First-principles data

C12H6Li2O4 in P21/c, N on O's site, site 4e at 0.08 0.04 0.69 / r²SCAN+rVV10 with HSE06 band edges / ε(1-/0) − Ev: 2.68 eV / Ec − ε(1-/0): 0.58 eV